Calculated properties

In2Te [C2/m]
functional: DFT (PBEsol)
volume of the unit cell: 353.8 Å³
number of atoms in the cell: 12

Ta₂NbPt [P4/mmm, tetragonal]
functional: vdW-DF-cx
unit cell volume (Z = 1): 67.60 Å³

La₂Au₃ZnSn₄ [P-4m2, tetragonal]
functional: r2SCAN meta-GGA
cell volume (Z = 1): 241.5 Å³

PaTe₂Cl₂ [C2/m, monoclinic]
functional: r²SCAN+rVV10
volume of the unit cell: 611.2 Å³
number of formula units Z: 4